PBEsol predicts that Ni3RhAl4 (Im-3m) has a directionally averaged linear coefficient of thermal expansion (CTE) at room temperature of 11.31 ×10⁻⁶ K⁻¹, a mean Gruneisen parameter ⟨γ⟩ (300 K) of 1.989, a Cp (300 K) of 185.04 J/(mol K) and a standard entropy at 298.15 K of 211.52 J/(mol K).

PET-MAD, anharmonic (SCPH), at 300 K (on a structure that the potential relaxed and DFT didn't) gives NaSnSb (P63mc) (temperature: 300) a SCPH atomic volume at room temperature using a machine learning interatomic potential of 32.93 Å³ per atom and a vibrational entropy at 300 K by SCPH in a learned potential of 139.5 J/(mol K).